CdSSeZn [No. 156]; MACE-MPA-0 (machine-learned potential); volume of the conventional unit cell (8 atoms): 200.0 Å³; volume per atom: 25.00 Å³
MgO2Sr [No. 152]; PBEsol+D3; cell volume: 181.5 Å³; number of formula units Z: 3
delta-hafnium nitride; GGA-PBEsol; unit cell volume: 90.95 Å³; number of formula units Z: 4; volume per atom: 11.37 Å³
SSe2 [No. 5]; r2SCAN+rVV10; cell volume (Z = 2): 156.8 Å³; volume per atom: 26.14 Å³
HfSn2S2Se4 [Cm]; rev-vdW-DF2; conventional cell volume: 451.3 Å³; number of formula units Z: 2; volume per atom: 25.07 Å³
AuBaO2 [No. 12]; GGA-PBEsol; volume of the unit cell: 283.1 Å³; number of formula units Z: 4
TbHfF7 [P21/m]; GGA-PBE; unit-cell volume (Z = 2): 290.0 Å³; volume per atom: 16.11 Å³
Na4P2PdS8 [No. 2]; r²SCAN; unit cell volume: 338.9 Å³; number of atoms in the cell: 15
Hf3Ge2 [P4/mbm]; revPBE+D3; conventional cell volume: 182.8 Å³; number of formula units Z: 2; volume per atom: 18.28 Å³
orthorhombic tin selenide [No. 62]; rev-vdW-DF2; conventional cell volume: 219.5 Å³; number of formula units Z: 4
Cs2PdF6 [Fm-3m]; GGA-PBEsol; cell volume V (Z = 4): 719.0 Å³
Ge2LiRbS5 [No. 17]; r2SCAN+rVV10; volume of the conventional unit cell: 416.2 Å³; number of atoms in the cell: 18
FePt2Ta [No. 139]; r²SCAN; unit cell volume: 119.2 Å³; number of atoms in the cell: 8
Ba2BiNbO6 [No. 38]; GGA-PBEsol; unit cell volume (Z = 2): 332.8 Å³
AlAsGaIn2P3 [No. 8]; r²SCAN; unit cell volume (16 atoms): 376.7 Å³
Cu2MgS4Si [No. 31]; r²SCAN; volume of the conventional unit cell (16 atoms): 297.4 Å³
Hf3CoPd2Ge3 [Amm2]; r²SCAN; unit-cell volume (18 atoms): 291.3 Å³
La2ReRuSi2 [No. 115]; r²SCAN; cell volume V (Z = 1): 131.8 Å³
RhCuAl2 [Fm-3m]; WC; volume of the unit cell: 209.9 Å³; number of formula units Z: 4
Pb4S2Se3Sn4Te3 [No. 10]; r²SCAN; cell volume (16 atoms): 473.9 Å³; volume per atom: 29.62 Å³
C4Ge3Si5 [No. 6]; LDA; unit cell volume: 156.5 Å³; number of formula units Z: 1; volume per atom: 13.04 Å³
GaIn4N5 [No. 4]; r2SCAN+rVV10; volume of the unit cell (20 atoms): 290.8 Å³
As2CsOs8Si6 [No. 123]; r²SCAN; unit cell volume (17 atoms): 277.4 Å³; volume per atom: 16.32 Å³
B2Mg3Ni7 [No. 166]; r²SCAN; unit cell volume (hexagonal axes, 36 atoms): 418.0 Å³
C2Mn4Nb3Ru [No. 127]; GGA-PBE; unit cell volume (20 atoms): 239.2 Å³
delta-CuTi; vdW-DF-cx; volume of the unit cell (Z = 1): 27.56 Å³
YCu2Zn4 [I4/mmm]; r²SCAN; unit cell volume: 211.3 Å³; number of atoms in the cell: 14; volume per atom: 15.09 Å³
Ni9O10Zn [No. 2]; HSE; cell volume V (20 atoms): 183.4 Å³; volume per atom: 9.170 Å³
Au3Pd2Sb2Si3 [No. 10]; RPBE; unit cell volume (Z = 1): 195.5 Å³
Nb2Mo5 [R-3m]; PET-OMat-S (machine-learned potential); unit cell volume (hexagonal axes, 21 atoms): 345.2 Å³
Pt5RhY2Zr4 [No. 139]; PET-MAD-S 1.6 (machine-learned potential); cell volume: 469.8 Å³; number of formula units Z: 2
Co2Hf4SbSn [No. 2]; PET-OMat-S (machine-learned potential); cell volume V: 313.2 Å³; number of atoms in the cell: 16